Computed values

ZnCdS₂ (space group Cm) was studied in r2SCAN (remark: signs depend on the cell's orientation), where its second-order NLO tensor element d11 equals 13.6 pm/V, its second-order NLO tensor element d32 equals -10.9 pm/V, its second-order NLO tensor element d13 equals -8.45 pm/V, its second-order NLO tensor element d33 equals 7.41 pm/V, its second-order NLO tensor element d31 equals 5.76 pm/V and its second-order NLO tensor element d12 equals -5.23 pm/V.

Within r2SCAN, MoCa₃N₄ (space group Pmn2₁) (remark: signs depend on the cell's orientation) is found to have a second-order NLO tensor element d33 of -4.62 pm/V, a second-order NLO tensor element d31 of 3.42 pm/V and a second-order NLO tensor element d32 of 1.93 pm/V.

Mg5Te4S (space group P3m1) was studied in r2SCAN (remark: signs depend on the cell's orientation), where its second-order NLO tensor element d33 equals -5.79 pm/V, its second-order NLO tensor element d31 equals 3.74 pm/V and its second-order NLO tensor element d22 equals -0.30 pm/V.

SnTi₂CaO₆ (space group Amm2) was studied in r2SCAN (remark: signs depend on the cell's orientation), where its second-order NLO tensor element d31 equals 21.9 pm/V, its second-order NLO tensor element d32 equals 21.3 pm/V and its second-order NLO tensor element d33 equals 8.90 pm/V.

Within r2SCAN, Cu2MgSiSe2S2 (space group Fmm2) (remark: signs depend on the cell's orientation) is found to have a second-order NLO tensor element d33 of 8.75 pm/V, a second-order NLO tensor element d32 of 6.48 pm/V and a second-order NLO tensor element d31 of -3.90 pm/V.

Within r2SCAN, Y₂Si₃O₃N₄ melilite (remark: signs depend on the cell's orientation) is found to have a second-order NLO tensor element d14 of -2.69 pm/V.

InGeNbO6 (space group P42nm) was studied in r2SCAN (remark: signs depend on the cell's orientation), where its second-order NLO tensor element d33 equals -8.31 pm/V and its second-order NLO tensor element d31 equals 0.68 pm/V.